Calculated properties

r2SCAN + spin-orbit coupling predicts that the lanthanum copper indium sulfide La₂CuInS₅ in #62 has a valence-band spin-splitting energy of 0.00 meV, an α (VB spin splitting) of 0.00 eV Å, a conduction-band spin splitting of 0.00 meV and a spin-splitting parameter α of the conduction band of 0.00 eV Å.